According to GGA-PBEsol, Ti2GaAl4Ge (Cmmm) has a unit cell volume of 246.4 Å³ and a number of formula units Z of 2. At the HSE06 level, Ti6CSb (R-3) shows a unit cell volume (hexagonal axes) of 384.6 Å³, a number of atoms in the cell of 24 and a volume per atom of 16.03 Å³.